First-principles data

BeCN2 (space group I-4m2), +1% uniaxial deformation along [001] / PET-OMat-S (machine-learned potential) / lowest ω_opt(Γ) (< 0 if imaginary) 354.3 1/cm / average κ_L at 300 K 54.35 W/mK / 300 K lattice thermal conductivity (LTC) transverse to the c axis 58.25 W/mK / c-axis lattice thermal conductivity at 300 K 46.56 W/mK / average lattice thermal conductivity of the isotopically pure crystal at 300 K 54.48 W/mK
H7Na5O18Se4 (space group P-1) / DFT (r2SCAN) / elastic modulus c11 55.4 GPa / elastic modulus c12 21.1 GPa / elastic modulus c13 20.4 GPa / elastic modulus c22 59.3 GPa / elastic modulus c23 25.4 GPa / elastic modulus c33 70.9 GPa
Co3FeSi4Y2 (space group P-4m2) / DFT (r2SCAN) / DOS at the Fermi level 0.44 per eV per atom
BaCd5Mg5Sr (space group Pmmm) / DFT (PBEsol) / volume 26 Å³ per atom
BaCl6HgPa (space group P-31c) / r2SCAN+rVV10 / magnetic moment on the protactinium atom 0.93 μ_B
luzonite-type Ga0.75Al0.25As / DFT (r2SCAN) / largest electro-optic tensor element r_ij 2.25 pm/V / maximum n³r 77.6 pm/V / max. EO figure of merit n³r/ε_r (ε_r parallel to the field) 6.16 pm/V / real part of the refractive index 3.257
AcMgPtZn2 (space group Imm2) / DFT (r2SCAN) / volume 22 Å³ per atom
Ni3O4 (space group Imma) / r2SCAN+U / net spin moment 0.0 μB/atom